Calculated properties

| compound | space group | method | remark | result |
|---|---|---|---|---|
| ditungsten trinitride (W2N3) | #193 | r2SCAN meta-GGA | - | total magnetic moment 0.00 μB/formula unit |
| ThNI | R-3m | r²SCAN+rVV10 | - | magnetic moment 0.00 μB per formula unit |
| CdCu4Tm | #216 | r2SCAN meta-GGA | 4f moments left out | net moment 0.00 μB/formula unit |
| Y7Zn2H10 | I4/mmm | DFT (PBEsol) | - | total spin moment per formula unit 0.00 μB |
| SnInP | #156 | r2SCAN meta-GGA | - | total magnetic moment 0.00 μB/formula unit |
| V2TiNbO8 | #44 | HSE06 hybrid DFT | another spin order may be lower | total magnetic moment per formula unit 3.0 μB |
| ZnFeO2 | P-4m2 | PBE0 | - | magnetic moment per formula unit 0.00 μB |
| Al2YLaO6 | #31 | r2SCAN meta-GGA | - | total spin moment per formula unit 0.00 μB |
| Co2Mo2W | #107 | WC | another spin order may be lower | total magnetic moment per formula unit 1.78 μB |
| 1T'-TaTe2 | C2/m | r²SCAN+rVV10 | - | magnetic moment 0.00 μB per formula unit |
| PbTl3Cl5 | #19 | r²SCAN+rVV10 | - | total magnetic moment per formula unit 0.00 μB |
| BiClF2 | R3m | r²SCAN+rVV10 | - | total magnetic moment 0.00 μB per formula unit |
| neptunium(IV) bromide (NpBr4) | #141 | PBEsol+SOC | another spin order may be lower | total magnetic moment per formula unit 2.68 μB |
| SnMn3 | #194 | HSE06+D3 | D3 may have made this false; in its own antiferromagnetic order | magnetic moment 0.00 μB/formula unit |
| ScEuGe | #139 | r2SCAN meta-GGA | - | magnetic moment per formula unit 0.00 μB |
| TiTaVCo3Sn2Bi | Cm | r2SCAN meta-GGA | - | total magnetic moment 0.00 μB/formula unit |
| InBaLiAs2 | #119 | r²SCAN+rVV10 | - | total spin moment per formula unit 0.00 μB |
| NH4Ge3O4(BO4) | P-1 | r2SCAN meta-GGA | - | magnetic moment per formula unit 0.00 μB |
| NiCo2Fe3 | #156 | HISS | not the ground state | net magnetic moment 13.82 μB per formula unit |
| V14Se3S25 | #143 | r²SCAN+rVV10 | the magnetic order is undecided | net moment 0.00 μB/formula unit |
| HoNi5B2 | Immm | r²SCAN+rVV10 | 4f moments left out | magnetic moment 0.00 μB/formula unit |
| Heusler NbCo2Al | Fm-3m | HSE06 hybrid DFT | - | net magnetic moment 2.04 μB/formula unit |
| MnPd5Sb | P4/mmm | DFT-LDA | - | net magnetic moment 4.31 μB per formula unit |
| Li2AgSb | F-43m | DFT (PBE) | - | magnetic moment 0.00 μB per formula unit |